r2SCAN+rVV10 predicts that orthorhombic ScOBr (Pnma) has a total spin moment per formula unit of 0.00 μB.
r2SCAN+rVV10 predicts that SnIrTeSe6 (P2/m) has a total spin moment per formula unit of 0.00 μB.
r2SCANh gives Sr24VW7O48 (P-1) (remark: the magnetic order is undecided) a total spin moment per formula unit of 1.00 μB.
r2SCAN+rVV10 gives trigonal calcium lanthanum telluride (CaLa4Te7) (P-3m1) a total spin moment per formula unit of 0.00 μB.
r2SCAN+rVV10 predicts that monoclinic rubidium indium sulfide (Rb3InS3) (C2/m) has a total spin moment per formula unit of 0.00 μB.
r2SCAN meta-GGA predicts that orthorhombic LaBS3 (Pna2_1) has a total spin moment per formula unit of 0.00 μB.
HSE06 hybrid DFT gives monoclinic Ti2Ta2CN3 (Pm) (remark: another spin order may be lower) a total spin moment per formula unit of 2.47 μB.
vdW-DF3-opt2 gives rhombohedral MnPSe3 (R-3) (remark: in its own antiferromagnetic order) a total spin moment per formula unit of 0.00 μB.
r2SCAN meta-GGA gives rhombohedral lithium magnesium fluoride (LiMgF3) (R-3) a total spin moment per formula unit of 0.00 μB.
r2SCAN+rVV10 predicts that CuAlTe2 (I-42d) has a total spin moment per formula unit of 0.00 μB.
WC predicts that FeNi (R-3m) has a total spin moment per formula unit of 3.08 μB.
r2SCAN+rVV10 predicts that orthorhombic BiY2Ca7LiS4F16 (Cmmm) has a total spin moment per formula unit of 0.00 μB.
r2SCAN meta-GGA gives HfMoGe (P-62m) a total spin moment per formula unit of 0.71 μB.
r2SCAN meta-GGA gives Cs2NpI6 (Fm-3m) (remark: another spin order may be lower) a total spin moment per formula unit of 3.00 μB.
r2SCAN+rVV10 gives orthorhombic GdTeI (Pmmn) a total spin moment per formula unit of 0.00 μB.
r2SCAN meta-GGA gives orthorhombic Co2NiAg intermetallic (Pmm2) (remark: another spin order may be lower) a total spin moment per formula unit of 4.38 μB.